First-principles data

With r2SCAN+rVV10, we obtain for trigonal ordered MoTe0.5SeS0.5 in P3m1, no. 156 a ΔE_hull of 43 meV/atom, an atomization energy per atom of 4.49 eV atom⁻¹, an electronic DOS g(E_F) of 0.06 per eV per atom, a Sommerfeld parameter γ from the bare DOS at E_F of 0.42 mJ/(mol K²), a theoretical density of 6.69 g/cm3 and a formation energy per atom including spin-orbit coupling of -0.655 eV atom⁻¹.

With r²SCAN, we obtain for rhombohedral Nb2O3F3 in R-3m, no. 166 a ΔE_hull of 0.0 meV/atom, an atomization energy per atom of 6.14 eV atom⁻¹, an electronic DOS g(E_F) of 0.31 per eV per atom, a Sommerfeld parameter γ from the bare DOS at E_F of 5.92 mJ/(mol K²) and a theoretical density of 3.87 g/cm3.